{"formula": "perovskite scandium chromite", "xc": "r²SCAN+U", "electron effective mass m* [m_e]": 1.80}
{"formula": "triclinic C16H16FN3O4", "sg": "P-1, No. 2", "xc": "r²SCAN+rVV10", "electron effective mass m* [m_e]": 7.00}
{"formula": "orthorhombic ReP3", "sg": "Pnma, No. 62", "xc": "r²SCAN, without spin-orbit coupling, over all directions", "electron effective mass m* [m_e]": 0.58}
{"formula": "orthorhombic ordered Rb0.5K0.25Li0.25Br", "sg": "Imma, No. 74", "xc": "r²SCAN+rVV10", "electron effective mass m* [m_e]": 0.39}
{"formula": "C6H16O14", "sg": "P-1", "case": "-1% biaxial strain in the (001) plane", "xc": "HISS", "electron effective mass m* [m_e]": 0.68}
{"formula": "tetragonal ferric arsenate (FeAsO4)", "sg": "I-4, No. 82", "xc": "r²SCAN+U", "electron effective mass m* [m_e]": 8.30}
{"formula": "BaCa2MnCl8", "sg": "P2/m", "xc": "r²SCAN+U+rVV10", "electron effective mass m* [m_e]": 3.10}
{"formula": "tetragonal Ga2CS", "sg": "P-4m2, No. 115", "case": "on the lattice of Al2CS", "xc": "HSE06", "electron effective mass m* [m_e]": 0.26}
{"formula": "triclinic C26H20B2F8N8Pd", "sg": "P-1, No. 2", "xc": "r²SCAN+rVV10", "electron effective mass m* [m_e]": 12.00}
{"formula": "tetragonal YScV2O8", "sg": "I-4m2, No. 119", "xc": "PBEsol", "electron effective mass m* [m_e]": 1.08}
{"formula": "half-Heusler TaPtGa", "xc": "vdW-DF3-opt1", "electron effective mass m* [m_e]": 0.18}
{"formula": "monoclinic C16H6Cl2N4", "sg": "P21/c, No. 14", "case": "at 2 GPa", "xc": "HSE06+D3(BJ)", "electron effective mass m* [m_e]": 1.89}
{"formula": "tetragonal ordered SrHf0.5Ti0.5O3", "sg": "I4/m, No. 87", "case": "+1.5% shear strain between [001] and [110]", "xc": "r2SCAN", "remark": "doubtful", "electron effective mass m* [m_e]": 0.81}
{"formula": "triclinic niobium pentoxide (Nb2O5)", "sg": "P-1, No. 2", "xc": "r2SCAN", "electron effective mass m* [m_e]": 2.00, "observed": "Nb2O5 (phase not stated): electron mass 3 m_e (density-of-states)"}
{"formula": "C14H22CuN4", "sg": "P-1", "case": "at 0.5 GPa", "xc": "SOGGA11", "remark": "doubtful", "electron effective mass m* [m_e]": 7.92}
{"formula": "monoclinic K2BeCl4", "sg": "P21/m, No. 11", "xc": "r²SCAN+rVV10", "electron effective mass m* [m_e]": 0.45}
{"formula": "trigonal ordered GaTe0.125Se0.875", "sg": "P3m1, No. 156", "xc": "LDA", "electron effective mass m* [m_e]": 0.10}
{"formula": "monoclinic CaNaAuGeS4", "sg": "C2, No. 5", "case": "-4.5% biaxial strain in the (010) plane", "xc": "mBEEF", "electron effective mass m* [m_e]": 0.55}
{"formula": "monoclinic CaLaMnCrO6", "sg": "Pc, No. 7", "xc": "r²SCAN+U", "electron effective mass m* [m_e]": 0.88}
{"formula": "SrCu2O2", "sg": "I41/amd", "case": "+2% biaxial strain in the (100) plane, other dimensions held", "xc": "HLE16", "electron effective mass m* [m_e]": 0.79}
{"formula": "Al2S2ICl", "sg": "Cm", "xc": "r²SCAN+rVV10", "electron effective mass m* [m_e]": 0.56}
{"formula": "orthorhombic KSn3As3", "sg": "Pnma, No. 62", "xc": "r²SCAN+rVV10", "electron effective mass m* [m_e]": 0.31}
{"formula": "Hf2ZrSe5S", "sg": "Cm", "xc": "vdW-DF2", "electron effective mass m* [m_e]": 0.50}
{"formula": "monoclinic FrAlS2", "sg": "C2/c, No. 15", "xc": "r²SCAN+rVV10", "electron effective mass m* [m_e]": 0.30}
{"formula": "Ti2Pd2InSb", "sg": "I-42d", "xc": "r2SCAN", "electron effective mass m* [m_e]": 1.10}
{"formula": "Fr3Ce(PO4)2", "sg": "P-3m1", "xc": "r²SCAN+U", "electron effective mass m* [m_e]": 28.00}
{"formula": "monoclinic ZnBe2S3", "sg": "Cc, No. 9", "xc": "LDA", "electron effective mass m* [m_e]": 0.34}
{"formula": "triclinic C3H3N7O3", "sg": "P-1, No. 2", "case": "-1.6% biaxial strain in the (100) plane", "xc": "r²SCAN+D3(BJ)", "electron effective mass m* [m_e]": 8.99}
{"formula": "C4H9PO4S", "sg": "Pc", "case": "+2% uniaxial strain along [001]", "xc": "HSE06+D3(BJ)", "remark": "doubtful", "electron effective mass m* [m_e]": 3.17}
{"formula": "trigonal ordered Ga0.875Al0.125Te0.375Se0.625", "sg": "P3m1, No. 156", "case": "-1.5% biaxial strain in the (0001) plane", "xc": "r²SCAN+D3(BJ)", "electron effective mass m* [m_e]": 0.55}
{"formula": "orthorhombic MgCaZn3Te5", "sg": "Imm2, No. 44", "xc": "SG4", "electron effective mass m* [m_e]": 0.13}
{"formula": "kyanite (Al2SiO5)", "sg": "P-1, No. 2", "case": "+2% biaxial strain in the (001) plane, other dimensions held", "xc": "r2SCAN", "remark": "doubtful: a label or description may not fit the structure that was computed", "electron effective mass m* [m_e]": 0.41}